First-principles data

We ran DFT (r2SCAN) on Al2Zn2Ca [I4/mmm] and found that its max. phonon frequency is 296 1/cm, its average phonon frequency is 182 1/cm, its first-moment Debye temperature is 350 K, its largest gap in the phonon spectrum is 0 1/cm, its ZPE is 33.9 meV atom⁻¹ and its specific isochoric heat capacity cv at T = 298 K is 0.517 kJ/(kg K).